Experiment gives V (bcc, Im-3m) a mean surface energy of 2.5 J/m². We ran PBEsol on a (321)-oriented surface of body-centered cubic vanadium and found that its surface energy is 2.94 J/m².
When a (112̄0)-oriented surface of Y₃Mg₃Ir₂Pd (P6̄2m) (Mg-terminated, with 2 Y beneath) is calculated with r2SCAN, the work function is 3.05 eV.
When ZrFe (Pm-3m) is calculated with r2SCAN, the wavelength (dip in reflectance) is 470 nm and the reflectance (dip in reflectance) is 51 %.
When substitutional aluminum on the silicon site in SiSeS (P2₁/c) (growth conditions giving the lowest defect formation energy) is calculated with r2SCAN+rVV10 with HSE06 band edges, the formation energy with Fermi level in mid gap is 0.18 eV.
We ran r2SCAN on the complex formed by substitutional gallium on the aluminum site and a native nitrogen interstitial in w-aluminum nitride and found that its binding energy (positive if they attract) (Ga_Al(0) + N_i(+3) → Ga_Al–N_i(+3)) is 0.32 eV, its binding energy (positive if they attract) (Ga_Al(0) + N_i(+2) → Ga_Al–N_i(+2)) is 0.14 eV, its binding energy (positive if they attract) (Ga_Al(0) + N_i(+1) → Ga_Al–N_i(+1)) is 0.00 eV, its binding energy (positive if they attract) (Ga_Al(0) + N_i(0) → Ga_Al–N_i(0)) is -0.06 eV, its binding energy (positive if they attract) (Ga_Al(0) + N_i(-1) → Ga_Al–N_i(-1)) is -0.05 eV and its binding energy (positive if they attract) (Ga_Al(0) + N_i(-3) → Ga_Al–N_i(-3)) is 0.02 eV.
When UZrSe4 (C2/m) is calculated with r2SCAN+rVV10, the states at the Fermi level per eV per atom of its element (U 6d) is 0.088, the states at the Fermi level per eV per atom of its element (U 5f) is 1.57, the states at the Fermi level per eV per atom of its element (Zr 4d) is 0.39 and the states at the Fermi level per eV per atom of its element (Se 4p) is 0.045.
We ran r2SCAN on Ti₄W₂C₃P₃ (C2/c) and found that its unscreened plasma energy of free electrons is 3.00 eV, its least unscreened plasma energy over polarisations is 2.72 eV, its lowest plasmon is 22.13 eV, its sunlight absorbed by an opaque piece is 46 %, its daylight through a 10 nm film is 23 % and its width of hyperbolic range is 0.00 eV.
We ran r2SCAN+SOC on n-type conduction in fluorite-type strontium fluoride and found that its Seebeck coefficient at 600 K (doping 1e+18 per cm³) is -501 μV/K, its Seebeck coefficient at 600 K (doping 1e+19 per cm³) is -306 μV/K and its Seebeck coefficient at 600 K (doping 1e+20 per cm³) is -129 μV/K.